A Ca atom occupying an Y lattice site in YMgInS4 (#74) (in the growth that favours it most) was studied in r2SCAN with HSE06 band edges (remark: further charges may be stable), where its formation energy (EF = Eg/2) equals 1.11 eV.